- triclinic MoMgO$_4$ in P-1, #2, spin polarization neglected: r²SCAN density 4.69 g/cc, E$_{coh}$ per atom 5.59 eV atom⁻¹
- monoclinic AuAsO$_4$ in C2/c, #15, nitrogen at the oxygen position (N$_{\mathrm{O}}$), Wyckoff position 8f (0.02, 0.23, 0.07), chemical potentials set by the host's decomposition products: r2SCAN with HSE06 band edges formation energy with the Fermi level at midgap 4.22 eV
- monoclinic InCu$_2$Si in P2$_1$/m, #11: r²SCAN DOS at the Fermi level 0.27 per eV per atom
- trigonal Au$_6$AgLa$_2$ in P-3m1, #164: r²SCAN computed band gap including spin-orbit coupling 0.00 eV
- trigonal ZnMgSe$_2$ in P3m1, #156, positive charge carriers (holes): r2SCAN with spin–orbit coupling Seebeck coefficient (1e+18 cm⁻³ doping, 600 K) 664 μV K⁻¹, Seebeck coefficient (1e+19 cm⁻³ doping, 600 K) 466 μV K⁻¹, Seebeck coefficient (1e+20 cm⁻³ doping, 600 K) 272 μV K⁻¹, Seebeck coefficient (1e+21 cm⁻³ doping, 600 K) 108 μV K⁻¹
- CaTe(100)/BaSnO$_3$(110) interface, lattice match 2: r2SCAN+rVV10 W$_{sep}$ 1.05 J/m2, minimum interfacial distance 2.16 Å, interface dipole potential step ΔV -0.219 eV
- Si, interstitial ruthenium (Ru$_{\mathrm{i}}$) diffusion, q=0, unpaired electrons: 2: RPA+ on r2SCAN's orbitals (remark: By the program's test, r2SCAN's top is a crossing of two electronic states, and not a smooth saddle; r2SCAN's gap at that k-point is only 0.41 eV in one structure, and the RPA is unsure at small gaps) 3D migration barrier 1.11 eV
- rhombohedral ScNi$_2$BiO$_6$ in R3, #146: r²SCAN shear modulus G 76 GPa, E 199 GPa
- monoclinic CsC$_2$AsH$_6$Se$_2$ in C2/c, #15: r2SCAN with spin–orbit coupling valence-band spin-splitting energy 0.00 meV, k-linear spin-splitting coefficient of the valence band 0.00 eV Å, CB spin splitting 0.00 meV, conduction band spin splitting parameter α$_c$ 0.00 eV Å
- Fm-3m LaH2(110) on Ibam Ti6Ge5(011): r2SCAN+rVV10 W$_{sep}$ 1.80 J/m2, minimum interfacial distance 1.89 Å, contact potential difference Φ(LaH$_2$) − Φ(Ti$_6$Ge$_5$) -2.20 eV
- monoclinic Sc$_4$GeAsSe$_2$ in P2/m, #10: r²SCAN computed energy gap 0.00 eV
- monoclinic Ag$_2$SrBr$_4$ in C2/m, #12: r2SCAN+rVV10 average Bader volume per Ag atom 22.2 Å³, average Bader volume per Sr atom 19.6 Å³, average Bader volume per Br atom 37.4 Å³
- orthorhombic BiBa$_2$As$_2$ in Immm, #71: r2SCAN+rVV10 EFG V$_{zz}$ (Ba) 4.74 ×10²¹ V/m², EFG asymmetry parameter η at the Ba site 0.11, absolute value of the nuclear quadrupole coupling constant of barium 27.0 MHz, highest zero-field quadrupole resonance frequency of the Ba nuclei 13.5 MHz, EFG V$_{zz}$ (Bi) -127 ×10²¹ V/m², EFG asymmetry parameter η at the Bi site 0.04
- Ta7B4C4 in Immm: r²SCAN Ta-5d N(E$_F$) per eV per Ta atom 0.29, B-2p N(E$_F$) per eV per B atom 0.057, C-2p N(E$_F$) per eV per C atom 0.060
- tetragonal Co$_4$LaCaB$_4$ in P4/mmm, #123: r²SCAN ε″ (interband, 0.5 eV) 33, ε″ (interband, 0.75 eV) 20, ε″ (interband, 1 eV) 19, ε″ (interband, 1.25 eV) 21, ε″ (interband, 1.5 eV) 21, ε″ (interband, 2 eV) 13
- LiB(OH)4 in Pbca: r²SCAN EFG V$_{zz}$ (Li) -0.113 ×10²¹ V/m², EFG asymmetry parameter η at the Li site 0.62, absolute value of the nuclear quadrupole coupling constant of lithium 0.110 MHz, highest zero-field quadrupole resonance frequency of the Li nuclei 0.058 MHz, EFG V$_{zz}$ (B) 0.23 ×10²¹ V/m², EFG asymmetry parameter η at the B site 0.58
- tetragonal SnIn$_4$Zn$_3$Sr$_2$ in P-4m2, #115: r²SCAN atomic volume 25.1 Å3/atom
- Ba2AuScO6 in Fm-3m, at 300 K: r²SCAN ω at 50% κ$_{ph}$ accumulation (100 nm grains) 84 cm⁻¹, ω at 90% κ$_{ph}$ accumulation (100 nm grains) 202 cm⁻¹
- orthorhombic AgMoAsS in Pmn2$_1$, #31, (011) face: r2SCAN+rVV10 surface formation energy 1.14 J/m2
- Sr2Ag3In in Cm: r²SCAN atomic volume 26.6 Å3/atom
- monoclinic PuSr$_2$NaO$_6$ in P2$_1$/c, #14: r2SCAN+U atomic volume 14.7 Å3/atom
- orthorhombic TaHfN$_2$ in Pbcm, #57: G₀W₀@r2SCAN excited-electron lifetime at 2 eV from one-shot GW 11.3 fs, G₀W₀ IMFP for 2 eV electrons 4.0 nm, G₀W₀ IMFP for 5 eV electrons 0.6 nm, inelastic lifetime τ of 2 eV holes in the G0W0 approximation 2.9 fs, G0W0 hole inelastic mean free path at 2 eV 1.7 nm
- hexagonal IrZr$_6$As$_2$ in P-62m, #189: r²SCAN formation energy from the elements -0.94 eV atom⁻¹
- cubic GaRhCoTi in F-43m, #216: r2SCAN with spin–orbit coupling MCA constant -0.41 MJ/m³, magnetocrystalline energy -0.13 meV per magnetic atom
- cubic GaAuZr in F-43m, #216: r²SCAN shear modulus G 54 GPa, E 143 GPa
- BaAgGa3 in I4mm: optB88-vdW atomic volume 23.5 Å3/atom
- orthorhombic C$_4$H$_{10}$O$_2$SSn in Pnma, #62: HSE06 computed direct band gap 5.22 eV, computed band gap including spin-orbit coupling 5.22 eV, computed direct gap E$_g$,dir with spin-orbit coupling included 5.22 eV
- cubic Zn$_3$MgTe$_4$ in P-43m, #215, (331) face: r2SCAN+rVV10 surface formation energy 0.54 J/m2
- monoclinic Al$_2$S$_2$ClBr in Cm, #8: HSE06+D3 S-site bond length averaged over the 3 nearest neighbours 2.297 Å
- orthorhombic Y$_4$SrBaO$_8$ in Pmc2$_1$, #26: r²SCAN highest polar longitudinal optical phonon frequency 632 cm⁻¹
- Ag2InAlO4 in P-3m1, In vacancy, in equilibrium with the phases into which the crystal would decompose: r2SCAN with HSE06 band edges (remark: further charges may be stable) formation energy with the Fermi level at midgap 3.88 eV
- CoSn(SO4)2 in P-1: r2SCAN+U shifted to the HSE06 gap refractive index extrapolated to infinite wavelength 1.78, optical permittivity ε$_{opt}$ 3.19, index of refraction at 589 nm 1.81, long-wavelength Δn 0.033, birefringence value (Δn) at λ = 589 nm 0.032, Abbe number (ν$_d$) 40